Computed values

According to r2SCAN meta-GGA, Sr2ScPt4Al3 [#115] has a Vzz(Sr) of 2.36 ×10²¹ V/m², a η of the EFG at Sr of 0.37, a Sr NQCC (absolute value) of 17.4 MHz, a highest Sr NQR frequency of 2.86 MHz, a Vzz(Sc) of 2.92 ×10²¹ V/m² and a η of the EFG at Sc of 0.00.

According to r2SCAN+rVV10, CuAu3Te2 [#166] has a Vzz(Cu) of -2.22 ×10²¹ V/m², a η of the EFG at Cu of 0.00, a Cu NQCC (absolute value) of 11.8 MHz, a highest Cu NQR frequency of 5.90 MHz, a Vzz(Te) of -0.29 ×10²¹ V/m² and a η of the EFG at Te of 0.00.

At the r2SCAN meta-GGA level, MgHfPd [#129] shows a Vzz(Mg) of 0.43 ×10²¹ V/m², a η of the EFG at Mg of 0.00, a Mg NQCC (absolute value) of 2.09 MHz, a highest Mg NQR frequency of 0.627 MHz, a Vzz(Hf) of 11.5 ×10²¹ V/m² and a η of the EFG at Hf of 0.00.

According to r2SCAN meta-GGA, MoMn4Ga [F-43m] has a Vzz(Mo) of -1.38 ×10²¹ V/m², a η of the EFG at Mo of 0.00, a Mo NQCC (absolute value) of 0.737 MHz, a highest Mo NQR frequency of 0.221 MHz, a Vzz(Mn) of -3.70 ×10²¹ V/m² and a η of the EFG at Mn of 0.62.